DFT results

With DFT (r2SCAN), we obtain for a (001) slab of γ-titanium monoaluminide a surface energy of 2.31 J/m2.

Calculations on Pt$_5$AuP (P4/mmm) with DFT (r2SCAN) yield an elastic constant (C11) of 291 GPa, an elastic constant (C12) of 246 GPa, an elastic constant (C13) of 175 GPa, an elastic constant (C33) of 308 GPa, an elastic constant (C44) of 37.8 GPa and an elastic constant (C66) of 130 GPa.

With TPSS, we obtain for Al$_2$Ga$_2$N$_2$PAs (Cm) (remark: doubtful: it includes the strain energy of another functional's geometry) an energy of formation of -0.43 eV/atom.

Calculations on TiTaRe2 (Fm-3m) with Meep, on r2SCAN yield a wire-grid extinction ratio at 365 nm of 56.7 dB and a wire-grid transmittance at 365 nm of 57 %.